Calculated properties

## Sc₅YN₆ (C2/m, #12)
DFT (PBEsol) results
unit cell volume (Z = 2): 280.6 Å³

## cotunnite (PbCl2) (Pnma)
revPBE+D3 results
unit cell volume: 313.9 Å³
number of formula units Z: 4

## Rb4TiSe4 (P-43m)
DFT (r2SCAN) results
volume of the conventional unit cell (Z = 1): 327.7 Å³
volume per atom: 36.41 Å³

## CaWS4 (I41/a)
hybrid DFT (HSE06) results
cell volume: 591.1 Å³
number of atoms in the cell: 24
volume per atom: 24.63 Å³

## ScZrP (P6̄2m, #189)
DFT (r2SCAN) results
unit cell volume: 164.1 Å³
number of atoms in the cell: 9
volume per atom: 18.23 Å³

## Zr3PtRh2Zn3 (P-62m)
TM results
unit cell volume (9 atoms): 150.7 Å³

## CdHgZn₄Te₆ (P3m1, #156)
DFT (PBEsol) results
volume of the conventional unit cell: 360.9 Å³
number of atoms in the cell: 12

## Bi₃InTa₁₂O₃₆ (Cm, #8)
r2SCANh results
unit cell volume (Z = 2): 1315 Å³
volume per atom: 12.64 Å³

## Mg₃Hf₂ZrO₉ (Cmmm, #65)
DFT (PBEsol) results
cell volume (Z = 2): 407.1 Å³

## half-Heusler TaIrGe
PET-MAD-S 1.6 (machine-learned potential) results
unit cell volume (12 atoms): 215.5 Å³

## beta-MgMoO4 (C2/m)
hybrid DFT (HSE06) results
volume of the conventional unit cell: 645.6 Å³
number of formula units Z: 8

## L21 Co₂CrSi
PET-OMat-S (machine-learned potential) results
unit-cell volume (Z = 4): 179.2 Å³

## wurtzite-derived Zn₂SbN₃
PET-OMAD-S (machine-learned potential) results
unit cell volume: 308.9 Å³
number of formula units Z: 4

## L10 NiCu
DFT (PBEsol) results
unit cell volume (2 atoms): 21.55 Å³
volume per atom: 10.78 Å³

## Ga2AlAs3 (Cm)
DFT (PBEsol) results
unit cell volume: 552.2 Å³
number of atoms in the cell: 24

## InGa₃Sb₂As₂ (Amm2, #38)
DFT (PBEsol) results
unit cell volume: 431.4 Å³
number of formula units Z: 2
volume per atom: 26.96 Å³

## TiTa₂CoAl₈ (Pmm2, #25)
PET-OMat-S (machine-learned potential) results
volume of the conventional unit cell: 184.6 Å³
number of atoms in the cell: 12

## CsRbThPbS₄ (P2/m, #10)
r2SCAN+SOC results
unit cell volume (8 atoms): 250.3 Å³

## ZrVC₂ (P4/mmm, #123)
PET-OMat-S (machine-learned potential) results
unit cell volume: 44.47 Å³
number of atoms in the cell: 4
volume per atom: 11.12 Å³

## MnIrGa (P63/mmc)
DFT (r2SCAN) results
unit-cell volume: 87.24 Å³
number of atoms in the cell: 6

## BaCuGaGe₂ (I4̄m2, #119)
optPBE-vdW results
unit cell volume (Z = 2): 221.3 Å³

## Lu₃Cr₂Si₃ (Cmcm, #63)
DFT (r2SCAN) results
cell volume (Z = 4): 600.6 Å³

## Ba₂ZnMoO₆ (Fm3̄m, #225)
DFT (r2SCAN) results
unit cell volume (40 atoms): 533.6 Å³
volume per atom: 13.34 Å³

## SbGaSe₂Te (R3m, #160)
PBE+D3(BJ) results
unit cell volume (hexagonal axes, 15 atoms): 375.1 Å³